Y2Fe2Al [Immm] | DFT-r2SCAN | total spin moment: 0.00 μB/formula unit
cobalt disulfide [Pa-3] | rev-vdW-DF2 | net moment: 0.98 μB/formula unit
Cu2MnTi2O8 [C2/m] | r²SCAN+U (remark: the magnetic order is undecided) | total magnetic moment: 0.00 μB/formula unit
GeV2S7 [P1] | r²SCAN+rVV10 (remark: the magnetic order is undecided) | total spin moment: 0.67 μB per formula unit
CaCrN [P42/mmc] | DFT-r2SCAN | net magnetic moment: 0.00 μB/formula unit
Eu2CN2Cl2 [C2/m] | DD-r²SCANH | total magnetization per formula unit: 14.0 μ_B
cubic perovskite strontium cobaltite [Pm-3m] | r²SCAN+U | magnetic moment per formula unit: 2.92 μB
Ti2H3Br3 [Amm2] | rev-vdW-DF2 (remark: another spin order may be lower) | magnetic moment per formula unit: 0.57 μB
Fe3Pt2PdNi2 [Pmmm] | DFT-PBEsol (remark: another spin order may be lower) | net magnetisation: 11.05 μB per formula unit
NiRh14Al [P4/mmm] | DFT-r2SCAN | total spin moment: 2.98 μB per formula unit
Ti4VMoC3N3 [P63mc] | DFT-r2SCAN | total magnetic moment: 0.00 μB/formula unit
ZrMoZn [Imma] | DFT-r2SCAN | magnetic moment: 0.00 μB/formula unit
copper aluminate [Fd-3m] | PBE+D3(BJ) | magnetic moment: 1.00 μB per formula unit
Mg2RhPb [Fm-3m] | DFT-r2SCAN | net magnetic moment: 0.00 μB/formula unit
Na2LiBiO4 [P2/m] | DFT-PBEsol | magnetic moment: 0.00 μB per formula unit
Li2ZrTeO6 [R3] | DFT-HSE06 | net moment: 0.00 μB/formula unit
Sr2FeAl3O8 [P21] | DFT-r2SCAN | magnetic moment: 0.00 μB per formula unit
yttrium dichloride [R3m] | r²SCAN+rVV10 | total magnetic moment: 1.00 μB/formula unit
YPt2Ga3 [Cmmm] | DFT-r2SCAN | magnetic moment: 0.00 μB/formula unit
Zr2FeRh [P4/mmm] | DFT-r2SCAN | net magnetic moment: 0.85 μB/formula unit
Ni2MnAl [P4/mmm] | DFT-PBE | magnetic moment: 4.23 μB/formula unit
ZrTiS6 [Pm] | r²SCAN+rVV10 | magnetic moment: 0.00 μB per formula unit
Cs3FeO4 [I4/mmm] | vdW-DF-C09 (remark: another spin order may be lower) | total spin moment: 4.84 μB per formula unit
NaNpGeO5 [C2/c] | DFT-r2SCAN | total magnetic moment per formula unit: 0.00 μB
Fe4GaZn [P-1] | optB88-vdW (remark: another spin order may be lower) | total magnetization per formula unit: 8.83 μ_B
NiMo2Re2S8 [Imm2] | DFT-r2SCAN | net moment: 0.00 μB/formula unit
PdPtAl4 [P4/mmm] | DFT-r2SCAN | magnetic moment: 0.00 μB/formula unit
Fe3Ni4Ga [Fmmm] | HISS (remark: another spin order may be lower) | net magnetic moment: 11.21 μB per formula unit
Cr4B [P-4m2] | DFT-r2SCAN | magnetic moment per formula unit: 0.00 μB
FePdNi2 [I4/mmm] | DFT-PBEsol | total magnetic moment per formula unit: 4.37 μB
NaLaGeSe4 [I222] | r²SCAN+rVV10 | total spin moment: 0.00 μB/formula unit
LiAl2SbN4 [Pc] | r²SCAN+rVV10 | total spin moment per formula unit: 0.00 μB